DFT results

HfP2Se6 (space group Fdd2); r2SCAN+rVV10; elastic stiffness constant C44: 6.7 GPa; elastic stiffness constant C55: 0.0 GPa; elastic stiffness constant C66: 10.6 GPa
Sr3Au4Sn2 (space group C2/m); DFT (r2SCAN); elastic stiffness constant C46: -7.2 GPa
C6H11N2O4P (space group P-1); r2SCAN+rVV10; elastic stiffness constant C24: -0.3 GPa; elastic stiffness constant C25: 1.9 GPa; elastic stiffness constant C26: -3.5 GPa; elastic stiffness constant C34: -1.6 GPa; elastic stiffness constant C35: 6.0 GPa; elastic stiffness constant C36: -2.0 GPa
lanthanum palladium silicide (La2Pd6Si) (space group Immm); DFT (r2SCAN) (remark: elastically unstable); elastic stiffness constant C44: -9.3 GPa; elastic stiffness constant C55: 6.4 GPa; elastic stiffness constant C66: 39.0 GPa
C15H10N4 (space group P-1); r2SCAN+rVV10; elastic stiffness constant C24: -2.3 GPa; elastic stiffness constant C25: -0.5 GPa; elastic stiffness constant C26: 1.6 GPa; elastic stiffness constant C34: 5.5 GPa; elastic stiffness constant C35: 1.7 GPa; elastic stiffness constant C36: 1.5 GPa
ZnCoO5P (space group P-1); r2SCAN+U; elastic stiffness constant C11: 197 GPa; elastic stiffness constant C12: 76.0 GPa; elastic stiffness constant C13: 83.8 GPa; elastic stiffness constant C22: 187 GPa; elastic stiffness constant C23: 88.5 GPa; elastic stiffness constant C33: 205 GPa
rubidium gold oxide (Rb5Au3O2) (space group Pbam); r2SCAN+rVV10; elastic stiffness constant C11: 39.8 GPa; elastic stiffness constant C12: 23.0 GPa; elastic stiffness constant C13: 10.8 GPa; elastic stiffness constant C22: 46.3 GPa; elastic stiffness constant C23: 10.3 GPa; elastic stiffness constant C33: 50.1 GPa
Mg4HfIn7 intermetallic (space group P-3m1); DFT (r2SCAN); elastic stiffness constant C11: 75.2 GPa; elastic stiffness constant C12: 39.9 GPa; elastic stiffness constant C13: 45.6 GPa; elastic stiffness constant C33: 76.0 GPa; elastic stiffness constant C44: 24.0 GPa; elastic stiffness constant C14: -2.8 GPa